Simulation summary

tetragonal MoAl₂ in I4/mmm, on the lattice of CoAl2 by HSE06 (remark: doubtful: differences from other cells or methods may come from unequal k-meshes, smearings or other settings) -> elastic constant C11 197.0 GPa, elastic constant C12 473.4 GPa, elastic constant C13 269.2 GPa, elastic constant C33 430.7 GPa, elastic constant C44 132.7 GPa
tetragonal Zr₂PdAu₃ in P4mm by r2SCAN -> elastic constant (C11) 198 GPa, elastic constant (C12) 160 GPa, elastic constant (C13) 117 GPa, elastic constant (C33) 305 GPa, elastic constant (C44) 63.3 GPa, elastic constant (C66) 107 GPa